Simulation summary

Calculations on Rb3Sc2UTe6 (space group C2/m, #12) with r²SCAN+rVV10 yield an energy above hull of 10 meV/atom, a cohesive energy of 4.05 eV/atom, a density of 5.27 g/cm³ and a formation energy with spin-orbit coupling of -1.371 eV/atom. With LDA, we obtain for PtMoO4 (space group P-1, #2) (remark: doubtful: it includes the strain energy of another functional's geometry) an energy relative to the P2/c order of 13.64 meV/atom. Calculations on NaHoS2 (space group R-3m, #166) with r2SCAN yield a static dielectric constant of 12.5. Calculations on ZnFe(CO3)2 (space group P-1, #2) (evaluated at temperature T = 300 K) with r²SCAN+U yield a lattice thermal conductivity within one 100 nm grain (a) of 4.6 W/(m K), a lattice thermal conductivity within one 100 nm grain (b) of 4.7 W/(m K) and a lattice thermal conductivity within one 100 nm grain (c) of 4.0 W/(m K). Calculations on In4BP5 (space group R3m, #160) (in the unit cell of Ga4BP5) with vdW-DF2 yield a density of states within about 0.2 eV of the Fermi level of 0.033 states/eV per atom. Calculations on interstitial H in Rb2Pt3S4 (space group Fmmm) with r²SCAN+rVV10 with HSE06 band edges yield a unpaired electrons (charge +1) of 0.00, a unpaired electrons (charge 0) of 1 and a unpaired electrons (charge -1) of 0.00. Calculations on Ca2Pd4GeSb3 (space group P-4m2, #115) with r2SCAN yield an electrons per atom (filled shells, Sb 5s) of 1.6, a band centre from the Fermi level (filled shells, Sb 5s) of -9.85 eV, an electrons per atom (filled shells, Sb 5p) of 3.7 and a band centre from the Fermi level (filled shells, Sb 5p) of -3.39 eV. With r²SCAN+rVV10, we obtain for KCdP (space group P4/nmm, #129) an energy above hull of 0.0 meV/atom, a cohesive energy of 2.41 eV/atom and a density of 4.00 g/cm³. With r2SCAN, we obtain for YWN3 (space group Pnma, #62) a formation energy of -1.22 eV per atom. Calculations on HfIrPdZn (space group I-4m2, #119) with r2SCAN yield a states at the Fermi level of 0.27 per eV per atom. Calculations on holes in CaGe3S4 (space group Cmcm, #63) with r²SCAN + SOC (remark: The undoped crystal's own electrons and holes change the coefficient by 10 μV/K or more up to 10¹⁸ per cm³ at 900 K, and the second set's often at heavier doping and lower temperature too. Those values hang on the gap, and on giving electrons and holes the same relaxation time. r2SCAN usually makes a gap too narrow. HSE06 gives these bands a gap of 1.10 eV) yield a highest power factor over relaxation time (300 K) of 3.3 ×10¹⁰ W/(m K² s), a highest power factor over relaxation time (600 K) of 14 ×10¹⁰ W/(m K² s) and a highest power factor over relaxation time (900 K) of 29 ×10¹⁰ W/(m K² s). Calculations on Zr6RhPt (space group R-3, #148) with r2SCAN yield a states at Fermi level with spin-orbit coupling of 1.11 per eV per atom and a cohesive energy with spin-orbit coupling of 5.96 eV/atom.